DFT results

## P63/mmc Re(10-10) on R-3c TeO3(11-20)
r2SCAN+rVV10 results
remark: this method failed a lab check: work of separation
work of separation: 4.86 J/m²